Calculated properties

LiCoGe [P4/nmm, #129] | r2SCAN | cell volume V (6 atoms): 87.66 Å³ | volume per atom: 14.61 Å³